- VZrS3Te (space group P3m1), on the lattice of HfZrS3Te: BLYP+SOC DOS within ~0.2 eV of E_F 0.528 states/eV per atom, largest local spin magnetic moment μ_spin 1.385 μB, maximum absolute local orbital moment 0.025 μB
- ordered SnS1.5Se0.5 (space group P3m1): DFT (LDA) DOS within ~0.2 eV of E_F 0.403 states/eV per atom
- IrAl8 (space group I4/mmm), at 20 GPa: LAK DOS within ~0.2 eV of E_F 0.365 states/eV per atom
- Hf5CN4 (space group I4/m), at 6 GPa: DFT-HSE06 DOS within ~0.2 eV of E_F 0.223 states/eV per atom
- Sc4IrCu2Zn (space group R-3m), (10-10) surface, 5.3 Å film: rev-vdW-DF2 DOS within ~0.2 eV of E_F 0.920 states/eV per atom
- TaMo7 (space group P4/mmm): DFT-r2SCAN DOS within ~0.2 eV of E_F 0.486 states/eV per atom
- Pd3Au (space group I4/mmm): LDA (VWN) DOS within ~0.2 eV of E_F 1.661 states/eV per atom, average Fermi velocity 2.358 10⁵ m/s
- CaTiIrAl (space group P4/nmm): SCAN+rVV10 (remark: doubtful: the average over energy may be far from the value at the Fermi level itself, and can even change the other way) DOS within ~0.2 eV of E_F 0.280 states/eV per atom